{"formula": "SrCuAs₂", "sg": "P4/nmm", "xc": "DFT (r2SCAN)", "unscreened plasma energy of the conduction electrons [eV]": 4.84, "smallest principal Drude plasma energy ħω_p [eV]": 0.98, "lowest plasmon energy ħω_pl [eV]": 14.70, "negative of the ratio of the real to the imaginary part of the permittivity at 633 nm": 1.6, "absorptance averaged over the solar spectrum in the opaque limit [%]": 41}
{"formula": "C₁₇H₁₄ClNO₂", "sg": "P1̄", "xc": "r2SCAN+rVV10", "conduction-band effective mass [mₑ]": 4.20}